- CdMgMo₂O₈ in P2, no. 3: DFT (PBE) unit cell volume 144.7 Å³, number of formula units Z 1, volume per atom 12.06 Å³
- lutetia in C2/m, no. 12: rev-vdW-DF2 unit cell volume (Z = 4) 260.8 Å³, volume per atom 13.04 Å³
- Mn₄GeS₈ in F-43m, no. 216: r2SCAN meta-GGA unit cell volume (52 atoms) 993.4 Å³
- KCuNb₂O₆ in R32, no. 155: DFT (PBE) unit cell volume (hexagonal axes) 364.5 Å³, number of formula units Z 3